{"compound": "PtSTe on ZrSeS", "method": "r2SCAN+rVV10 with HSE06 band edges", "remark": "unreliable, as it has next to no gap; this method failed a lab check: barrier for holes", "ΔEv (ZrSeS relative to PtSTe) [eV]": -1.066}
{"compound": "WSi2N4/SnS2 bilayer", "method": "r2SCAN+rVV10 with HSE06 band edges", "remark": "this method failed a lab check: barrier for holes", "ΔEv (SnS2 relative to WSi2N4) [eV]": -1.687}
{"compound": "MoSe2/PtO2 bilayer", "method": "r2SCAN+rVV10 with HSE06 band edges", "remark": "this method failed a lab check: barrier for holes", "ΔEv (PtO2 relative to MoSe2) [eV]": -2.44}
{"compound": "PtSSe on HfS2", "method": "r2SCAN+rVV10 with HSE06 band edges", "remark": "this method failed a lab check: barrier for holes", "ΔEv (HfS2 relative to PtSSe) [eV]": -0.820}
{"compound": "MoS2/BiBrTe bilayer", "method": "r2SCAN+rVV10 with HSE06 band edges", "remark": "this method failed a lab check: barrier for holes", "ΔEv (BiBrTe relative to MoS2) [eV]": 0.287}
{"compound": "Bi2Te2Se on ZrNBr", "method": "r2SCAN+rVV10 with HSE06 band edges", "remark": "this method failed a lab check: barrier for holes", "ΔEv (ZrNBr relative to Bi2Te2Se) [eV]": -1.381}
{"compound": "Bi2Te2Se/BiBrTe bilayer", "method": "r2SCAN+rVV10 with HSE06 band edges", "remark": "this method failed a lab check: barrier for holes", "ΔEv (BiBrTe relative to Bi2Te2Se) [eV]": -0.284}
{"compound": "MoTeS on HfSeS", "method": "r2SCAN+rVV10 with HSE06 band edges", "remark": "this method failed a lab check: barrier for holes", "ΔEv (HfSeS relative to MoTeS) [eV]": 0.096}
{"compound": "InSe/SnS bilayer", "method": "r2SCAN+rVV10 with HSE06 band edges", "remark": "this method failed a lab check: barrier for holes", "ΔEv (SnS relative to InSe) [eV]": 1.33}
{"compound": "WTe2/WSTe bilayer", "method": "r2SCAN+rVV10 with HSE06 band edges", "remark": "this method failed a lab check: barrier for holes", "ΔEv (WSTe relative to WTe2) [eV]": 0.0747}
{"compound": "Sb2Te2Se/CdI2 bilayer", "method": "r2SCAN+rVV10 with HSE06 band edges", "remark": "this method failed a lab check: barrier for holes", "ΔEv (CdI2 relative to Sb2Te2Se) [eV]": -1.48}